r2SCAN+U run on Ag2PbPuBr8 (P-1, no. 2) finished: net moment = 4.00 μB per formula unit
hybrid DFT (HSE06) run on Co3Ge (P63/mmc, no. 194) finished: net magnetic moment = 5.46 μB per formula unit
DFT (r2SCAN) run on Ni3Se8 (R-3, no. 148) (remark: the magnetic order is undecided) finished: magnetic moment = 0.97 μB/formula unit
DFT (r2SCAN) run on Mn2NiPdCu4 (P4/mmm, no. 123) finished: net magnetic moment = 0.00 μB per formula unit
DFT (PBEsol) run on CuAlCr2Se6 (R3) (remark: another spin order may be lower) finished: magnetic moment per formula unit = 4.68 μB
DFT (r2SCAN) run on LiTiO2 (Fd-3m, no. 227) finished: magnetic moment per formula unit = 0.11 μB
DFT (r2SCAN) run on chalcopyrite AgAlTe2 finished: net magnetic moment per formula unit = 0.00 μB
DFT (PBEsol) run on Ti2Cr2AlC3 (P63/mmc) (remark: other calculations of this phase find no net moment) finished: total magnetic moment = 1.80 μB/formula unit
DFT (r2SCAN) run on Mg5CdO6 (C2/m, no. 12) finished: total magnetic moment = 0.00 μB per formula unit
DFT (r2SCAN) run on Li2IrAl (F-43m, no. 216) finished: magnetic moment = 0.00 μB/formula unit
hybrid DFT (HSE06) run on KBe2H5 (C2/c, no. 15) finished: net magnetic moment = 0.00 μB per formula unit
DFT (PBE) run on V2Cu2Al3Ge5 (Cmcm, no. 63) finished: magnetic moment = 0.00 μB/formula unit
DFT (r2SCAN) run on LuAgSi (P-62m, no. 189) finished: magnetic moment = 0.00 μB per formula unit
SCAN run on SrBaRu2O6 (P4/mmm, no. 123) finished: magnetic moment per formula unit = 0.00 μB
DFT (r2SCAN) run on CeCo3Ga2 (P-62m, no. 189) finished: net moment = 3.17 μB per formula unit
DFT (r2SCAN) run on CuIrF6 (P-1) finished: net moment = 2.0 μB/formula unit